| Formula | Symmetry | Case | Method | Result |
|---|---|---|---|---|
| BeMoO4 | P-1 | - | r2SCAN+rVV10, harmonic | r2SCAN first phonon gap ω_top/ω_bottom (no gap = 1) 1.2; ZPVE (r²SCAN) 88.7 meV atom⁻¹; lattice vibrational entropy (r2SCAN, T = 298 K) 94.8 J/(mol K) |
| ZnRh2O4 | Fd-3m | element: O | r2SCAN, harmonic | r2SCAN first phonon gap ω_top/ω_bottom (no gap = 1) 1.14; ZPVE (r²SCAN) 71.6 meV atom⁻¹; lattice vibrational entropy (r2SCAN, T = 298 K) 116.9 J/(mol K); average vibrational frequency of O (r2SCAN) 497 1/cm; mean force constant of O (r2SCAN) 244 N/m; RMS displacement of O along one axis at 0 K (r2SCAN) 0.0493 Å |
| Li3As | P63/mmc | element: Li | r2SCAN, harmonic | r2SCAN first phonon gap ω_top/ω_bottom (no gap = 1) 1; ZPVE (r²SCAN) 50.2 meV atom⁻¹; lattice vibrational entropy (r2SCAN, T = 298 K) 94.8 J/(mol K); average vibrational frequency of Li (r2SCAN) 316 1/cm; mean force constant of Li (r2SCAN) 46 N/m; RMS displacement of Li along one axis at 0 K (r2SCAN) 0.0964 Å |
| Y3Ag4Ge4 | Immm | - | r2SCAN+rVV10, harmonic | r2SCAN first phonon gap ω_top/ω_bottom (no gap = 1) 1.04; ZPVE (r²SCAN) 24.9 meV atom⁻¹; lattice vibrational entropy (r2SCAN, T = 298 K) 425 J/(mol K) |
| Fe7Ni2 | P-3m1 | - | r2SCAN, harmonic | r2SCAN first phonon gap ω_top/ω_bottom (no gap = 1) 1; ZPVE (r²SCAN) 40.4 meV atom⁻¹; lattice vibrational entropy (r2SCAN, T = 298 K) 234.0 J/(mol K) |
| CsBaP | Pnma | element: Ba | r2SCAN, harmonic | r2SCAN first phonon gap ω_top/ω_bottom (no gap = 1) 1.37; ZPVE (r²SCAN) 18.2 meV atom⁻¹; lattice vibrational entropy (r2SCAN, T = 298 K) 145.8 J/(mol K); average vibrational frequency of Ba (r2SCAN) 80 1/cm; mean force constant of Ba (r2SCAN) 61 N/m; RMS displacement of Ba along one axis at 0 K (r2SCAN) 0.0435 Å |
| AgIn2SbTe2 | I-4m2 | - | r2SCAN, harmonic | r2SCAN first phonon gap ω_top/ω_bottom (no gap = 1) 1.06; ZPVE (r²SCAN) 19.4 meV atom⁻¹; lattice vibrational entropy (r2SCAN, T = 298 K) 283.8 J/(mol K) |
| CoMn4N5 | I4/m | - | r2SCAN, harmonic | r2SCAN first phonon gap ω_top/ω_bottom (no gap = 1) 1; ZPVE (r²SCAN) 60.6 meV atom⁻¹; lattice vibrational entropy (r2SCAN, T = 298 K) 184 J/(mol K); harmonic ρc_v(298 K) from r2SCAN 3.76 MJ/(m³·K) |